Q: What does r²SCAN give for $\mathrm{Br_{i}}$ in Zr$_{4}$MoC$_{5}$ [R-3m, rhombohedral]?
A: The change of the cell's net moment with one Br atom added is 0.00 μB.